First-principles data

K2TlAsCl6 (space group R3) by r2SCAN shifted to the HSE06 gap with spin–orbit coupling => calculated excess of the optical onset over the energy gap 0.07 eV, absorption threshold for vertical transitions at α = 10 μm⁻¹ 3.32 eV, α_dir(589 nm) 0.00 per μm, limiting efficiency of a 0.5-micrometre-thick solar cell based on the direct absorption spectrum 10.5 %
Y3Co2Si4 (space group C2/m) by r2SCAN meta-GGA => stiffness matrix element C44 71.4 GPa, stiffness matrix element C55 57.4 GPa, stiffness matrix element C66 97.7 GPa, stiffness matrix element C15 13.5 GPa, stiffness matrix element C25 7.9 GPa, stiffness matrix element C35 -12.5 GPa
ScGe2 (space group Cmcm) by r2SCAN meta-GGA => phonon-limited resistivity at 300 K along the most conductive direction (r2SCAN, with any spin-orbit correction) 13.58 μΩ·cm
monoclinic Li3TaO4(001)/cubic Si(100) interface by r2SCAN+rVV10 with HSE06 band edges => valence band offset of Li3TaO4 with respect to Si -4.42 eV, conduction band offset of Li3TaO4 with respect to Si 0.618 eV
BaHfSeS2 (space group P4/mmm) by r2SCAN+rVV10 => mean atomic volume 25.8 Å^3/atom
trigonal BaSb2O6(11-20)/tetragonal Ba2SnO4(001) interface by r2SCAN+rVV10 with HSE06 band edges => valence band offset of BaSb2O6 with respect to Ba2SnO4 -0.92 eV, conduction band offset of BaSb2O6 with respect to Ba2SnO4 -0.48 eV
MgScCu2 (space group P63/mmc) by DFT-LDA => ΔH_f -0.21 eV/atom
ScTiNb2Si2 (space group Ima2) by HSEsol => calculated band gap 0.00 eV
Pd2Zn2In (space group P4/mbm) by r2SCAN meta-GGA => n(In 5p) per atom summed over filled states 2.6, centre of gravity of the occupied In 5p states with respect to the Fermi energy -3.75 eV
KLiHgAs (space group R3m) by MACE-MPA-0 (machine-learned potential) => elastic constant C44 5.19 GPa, Hill-averaged Poisson ratio 0.300, isotropic aggregate V_P 2.608 km s⁻¹, transverse sound velocity v_t of the polycrystalline aggregate 1.393 km s⁻¹, Debye temperature (elastic) 151.2 K
Cd4Pd6SnPb (space group C2/m) by DFT (PBEsol) => average DOS within approximately ±0.4 eV of the Fermi level 0.392 states/eV per atom
InAl2N3 (space group P63mc) by r2SCAN meta-GGA => net spin moment 0.00 Bohr magnetons per atom